First-principles data

Compound  Symmetry  Theory  Result  experiment
BiMnVO5  P-1  r²SCAN+U  G 33.5 GPa; elastic modulus (E) 84.7 GPa; Poisson coefficient 0.26; density ρ 5.97 g/cm3; bulk modulus 55.6 GPa; universal anisotropy index A^U 0.86  -
SrNdON  P4/nmm  DFT (r2SCAN)  G 67 GPa; elastic modulus (E) 163 GPa  -
Ba₂Rh₅Ga₄  Fmmm  DFT (r2SCAN)  G 40.0 GPa; elastic modulus (E) 105 GPa; Poisson coefficient 0.32; density ρ 8.14 g/cm3; bulk modulus 94.7 GPa; universal anisotropy index A^U 0.68  -
RbLi₂ScBr₆  R-3  r²SCAN+rVV10  G 8.2 GPa; elastic modulus (E) 20.9 GPa; Poisson coefficient 0.27; density ρ 3.28 g/cm3; bulk modulus 14.7 GPa; universal anisotropy index A^U 1.5  -
NbVAs  Pnma  DFT (r2SCAN)  G 91.3 GPa; elastic modulus (E) 238 GPa; Poisson coefficient 0.30; density ρ 7.98 g/cm3; bulk modulus 201 GPa; universal anisotropy index A^U 0.62  -
AgCrHfS₄  Imma  DFT (r2SCAN)  G 28.0 GPa; elastic modulus (E) 75.3 GPa; Poisson coefficient 0.35; density ρ 5.43 g/cm3; bulk modulus 81.0 GPa; universal anisotropy index A^U 0.58  -
MnNi12Sn3  P4/mmm  DFT (r2SCAN)  G 85.7 GPa; elastic modulus (E) 222 GPa; Poisson coefficient 0.30; density ρ 9.46 g/cm3; bulk modulus 184 GPa; universal anisotropy index A^U 0.58  -
NbAuGa  P21/m  DFT (r2SCAN)  G 53.9 GPa; elastic modulus (E) 144 GPa; Poisson coefficient 0.34; density ρ 11.8 g/cm3; bulk modulus 147 GPa; universal anisotropy index A^U 0.38  -
BaGe₂P₂  P4₂mc  DFT (r2SCAN)  G 34.7 GPa; elastic modulus (E) 85.6 GPa; Poisson coefficient 0.23; density ρ 4.57 g/cm3; bulk modulus 53.8 GPa; universal anisotropy index A^U 0.21  density 4.6 g/cm³ (single crystal, measured density)
NaPd₃Ge₂  Imma  DFT (r2SCAN)  G 40 GPa; elastic modulus (E) 106 GPa  -
K₂Mg₃H₈  Cmmm  DFT (r2SCAN)  G 32 GPa; elastic modulus (E) 76 GPa  -
SrSn(AsO₄)₂  P-3  DFT (r2SCAN)  G 29.8 GPa; elastic modulus (E) 74.5 GPa; Poisson coefficient 0.25; density ρ 4.85 g/cm3; bulk modulus 50.0 GPa; universal anisotropy index A^U 0.23  -
WTe₃O₁₂  R-3  r²SCAN+rVV10  G 116 GPa; elastic modulus (E) 254 GPa  -
GeSi₃  I-42d  DFT (r2SCAN)  G 66 GPa; elastic modulus (E) 160 GPa  -
BaNi4O8  P-1  r²SCAN+U  G 42 GPa; elastic modulus (E) 110 GPa  -
ScRuSn  I4/mmm  DFT (r2SCAN)  G 44.8 GPa; elastic modulus (E) 116 GPa; Poisson coefficient 0.29; density ρ 7.20 g/cm3; bulk modulus 92.7 GPa; universal anisotropy index A^U 2.2  -
GdTaO₄  Cmc2₁  DFT (r2SCAN)  G 72.6 GPa; elastic modulus (E) 181 GPa; Poisson coefficient 0.25; density ρ 8.42 g/cm3; bulk modulus 103 GPa; universal anisotropy index A^U 0.90  -
MgRh₃In₃  R-3m  DFT (r2SCAN)  G 56.4 GPa; elastic modulus (E) 148 GPa; Poisson coefficient 0.31; density ρ 8.92 g/cm3; bulk modulus 132 GPa; universal anisotropy index A^U 0.67  -
Cs₂PBr₅  I4mm  r²SCAN+rVV10  G 7.2 GPa; elastic modulus (E) 18.2 GPa; Poisson coefficient 0.26; density ρ 3.88 g/cm3; bulk modulus 12.8 GPa; universal anisotropy index A^U 0.62  -
Sc₂Fe₃Si  P6₃/mmc  DFT (r2SCAN)  G 89.6 GPa; elastic modulus (E) 217 GPa; Poisson coefficient 0.21; density ρ 5.45 g/cm3; bulk modulus 126 GPa; universal anisotropy index A^U 0.14  -
Mn3RhPd2  C2/m  DFT (r2SCAN)  G 66 GPa; elastic modulus (E) 171 GPa  -
Fe5Si3O12  Cc  r²SCAN+U  G 67.3 GPa; elastic modulus (E) 178 GPa; Poisson coefficient 0.32; density ρ 4.55 g/cm3; bulk modulus 163 GPa; universal anisotropy index A^U 0.06  -
ThFeC  P42/mmc  DFT (PBEsol)  G 51 GPa; elastic modulus (E) 138 GPa  -
D019 Fe₃Sn  P6₃/mmc  DFT (r2SCAN)  G 52 GPa; elastic modulus (E) 136 GPa  -